Calculated properties

CaAgAu2Zn2 (P-3m1)
functional: r²SCAN
ε$_2$ at 3 eV excluding the intraband (Drude) term: 4.5
ε$_2$ at 5 eV excluding the intraband (Drude) term: 4.3

PrIr2Ge2 (P4/nmm)
functional: r²SCAN
ε$_2$ at 0.5 eV excluding the intraband (Drude) term: 40
ε$_2$ at 0.75 eV excluding the intraband (Drude) term: 30
ε$_2$ at 1 eV excluding the intraband (Drude) term: 41
ε$_2$ at 1.25 eV excluding the intraband (Drude) term: 27
ε$_2$ at 1.5 eV excluding the intraband (Drude) term: 26
ε$_2$ at 2 eV excluding the intraband (Drude) term: 18

intermetallic NbV$_2$Rh (#40)
functional: r²SCAN
ε$_2$ at 3 eV excluding the intraband (Drude) term: 17
ε$_2$ at 5 eV excluding the intraband (Drude) term: 13

lanthanum palladium platinum germanide La$_2$Pd$_4$PtGe$_3$ (#115)
functional: r²SCAN
ε$_2$ at 0.5 eV excluding the intraband (Drude) term: 73
ε$_2$ at 0.75 eV excluding the intraband (Drude) term: 47
ε$_2$ at 1 eV excluding the intraband (Drude) term: 29
ε$_2$ at 1.25 eV excluding the intraband (Drude) term: 21
ε$_2$ at 1.5 eV excluding the intraband (Drude) term: 16
ε$_2$ at 2 eV excluding the intraband (Drude) term: 14

intermetallic UCoGa$_5$ (#123)
functional: r²SCAN
ε$_2$ at 0.5 eV excluding the intraband (Drude) term: 32
ε$_2$ at 0.75 eV excluding the intraband (Drude) term: 31
ε$_2$ at 1 eV excluding the intraband (Drude) term: 27
ε$_2$ at 1.25 eV excluding the intraband (Drude) term: 26
ε$_2$ at 1.5 eV excluding the intraband (Drude) term: 27
ε$_2$ at 2 eV excluding the intraband (Drude) term: 26

strontium nickel germanide SrNiGe$_3$ (#107)
functional: r²SCAN
ε$_2$ at 3 eV excluding the intraband (Drude) term: 18
ε$_2$ at 5 eV excluding the intraband (Drude) term: 9.1

intermetallic YSc$_2$Pd$_4$Al (#166)
functional: r²SCAN
ε$_2$ at 0.5 eV excluding the intraband (Drude) term: 124
ε$_2$ at 0.75 eV excluding the intraband (Drude) term: 58
ε$_2$ at 1 eV excluding the intraband (Drude) term: 33
ε$_2$ at 1.25 eV excluding the intraband (Drude) term: 18
ε$_2$ at 1.5 eV excluding the intraband (Drude) term: 17
ε$_2$ at 2 eV excluding the intraband (Drude) term: 9.8

intermetallic Sr$_2$Ir$_3$AgSn$_4$ (#115)
functional: r²SCAN
ε$_2$ at 3 eV excluding the intraband (Drude) term: 8.0
ε$_2$ at 5 eV excluding the intraband (Drude) term: 6.5